Calculated properties

When RuAsO4 (space group I41md, #109) (300 K) is calculated with DFT (r2SCAN), the phonon frequency below which 50% of the heat is carried is 93 cm⁻¹ and the phonon frequency below which 90% of the heat is carried is 249 cm⁻¹.

We ran DFT (r2SCAN) on Ti3P-type Ta3Si (300 K) and found that its phonon frequency below which 50% of the heat is carried is 64 cm⁻¹ and its phonon frequency below which 90% of the heat is carried is 129 cm⁻¹.

We ran DFT (r2SCAN) on Ca4GeP4 (space group P42/nmc, #137) (300 K) and found that its phonon frequency below which 50% of the heat is carried is 49 cm⁻¹ and its phonon frequency below which 90% of the heat is carried is 146 cm⁻¹.

We ran r2SCAN+rVV10 on PtSnSe4 (space group P2/m, #10) (300 K) and found that its phonon frequency below which 50% of the heat is carried is 56 cm⁻¹ and its phonon frequency below which 90% of the heat is carried is 109 cm⁻¹.

We ran DFT (r2SCAN) on Na5SnP3 (space group P21/c, #14) (300 K) and found that its phonon frequency below which 50% of the heat is carried is 37 cm⁻¹ and its phonon frequency below which 90% of the heat is carried is 156 cm⁻¹.

When MgGa2TeSe3 (space group P1, #1) (600 K) is calculated with r2SCAN+rVV10, the phonon frequency below which 50% of the heat is carried is 35 cm⁻¹ and the phonon frequency below which 90% of the heat is carried is 80 cm⁻¹.

We ran r2SCAN+rVV10 on Ba2Ag2SbP (space group P-6m2) (at 300 K) (remark: These force constants put the top of the spectrum at 240 cm⁻¹, where frozen waves give 228, so the fit is doubtful) and found that its phonon frequency below which 50% of the heat is carried is 46 cm⁻¹ and its phonon frequency below which 90% of the heat is carried is 94 cm⁻¹.

We ran DFT (r2SCAN) on TeO3 (space group Pnna, #52) (300 K) and found that its phonon frequency below which 50% of the heat is carried is 57 cm⁻¹ and its phonon frequency below which 90% of the heat is carried is 140 cm⁻¹.

We ran DFT (r2SCAN) on Cu3NbSeS3 (space group R3m, #160) (600 K) and found that its phonon frequency below which 50% of the heat is carried is 39 cm⁻¹ and its phonon frequency below which 90% of the heat is carried is 64 cm⁻¹.

We ran r2SCAN+U on Al4VO7 (space group Cmcm, #63) (600 K) and found that its phonon frequency below which 50% of the heat is carried is 88 cm⁻¹ and its phonon frequency below which 90% of the heat is carried is 358 cm⁻¹.

We ran DFT (r2SCAN) on KNaS (space group Pnma, #62) (300 K) and found that its phonon frequency below which 50% of the heat is carried is 57 cm⁻¹ and its phonon frequency below which 90% of the heat is carried is 165 cm⁻¹.

We ran r2SCAN+U on AgZnNi2F8 (space group C2/m, #12) (600 K) and found that its phonon frequency below which 50% of the heat is carried is 73 cm⁻¹ and its phonon frequency below which 90% of the heat is carried is 211 cm⁻¹.